DFT results

Q: What does r2SCAN give for In2WN4 (P4122)?
A: The unit cell volume is 366.5 Å³ and the number of atoms in the cell is 28.

Task: estimate the r2SCAN result for MgBi2O4 (C2/m).
Answer: cell volume V (Z = 2) 210.3 Å³

Q: What does B3LYP give for rocksalt PbS?
A: The unit-cell volume (8 atoms) is 224.3 Å³ and the volume per atom is 28.04 Å³.

Task: estimate the PBE result for Li3NbS4 (P-43m).
Answer: unit cell volume (8 atoms) 226.5 Å³ and volume per atom 28.31 Å³

Task: estimate the HSE06 result for Al2SiSe (I-42d).
Answer: conventional cell volume (Z = 4) 373.5 Å³ and volume per atom 23.34 Å³

Q: What does r2SCAN+rVV10 give for CsCuPuTe3 (Cmcm)?
A: The unit cell volume (Z = 4) is 831.6 Å³ and the volume per atom is 34.65 Å³.

Q: What does PBEsol give for Zr2P2O (C2/m)?
A: The cell volume V (20 atoms) is 361.9 Å³.

Task: estimate the HSE06 result for Na6OTe2 (Fm-3m).
Answer: unit cell volume (36 atoms) 899.8 Å³

Q: What does PBEsol give for Pd2Co2Ni2Ge3 (Amm2)?
A: The unit cell volume is 228.0 Å³, the number of formula units Z is 2 and the volume per atom is 12.67 Å³.

Task: estimate the r2SCAN+D3(BJ)-ATM result for Ga8SbP7 (F-43m).
Answer: cell volume 1345 Å³, number of formula units Z 4 and volume per atom 21.02 Å³

Task: estimate the PBE result for TiAlN2 (R3m).
Answer: unit cell volume (hexagonal axes, Z = 3) 137.7 Å³

Q: What does PBEsol give for stannite Cu2CdSnS4 (I-42m)?
A: The unit cell volume is 332.0 Å³ and the number of atoms in the cell is 16.